Formula & Symmetry & Case & Functional & Remark & Formation energy [eV] \\
\hline
rhombohedral Ba$_{2}$Nb$_{15}$O$_{32}$ & R$\bar{3}$, no. 148 & neutral point defect v$_\text{Nb}$, 18f position, fractional coordinates 0.02, 0.22, 0.53, niobium-rich environment & r2SCAN & - & 3.15 \\
rhombohedral Sc$_{4}$RhZnGa$_{2}$ & R$\bar{3}$m, no. 166 & neutral point defect Zn$_\text{Ga}$, 32-atom cell, chemical potentials of the pure elements & PET-MAD-S 1.6 (machine-learned potential) & - & 0.31 \\
rhombohedral ZnWF$_{6}$ & R$\bar{3}$, no. 148 & neutral point defect v$_\text{W}$, 32-atom cell, chemical potentials of the pure elements & GAM & - & 1.29 \\
TiTa6W5 & Immm & neutral Ta vacancy (next to 1 Ti and 7 W), 24-atom cell, from the pure elements & MS1 & doubtful: it includes the strain energy of another functional's geometry & 4.89 \\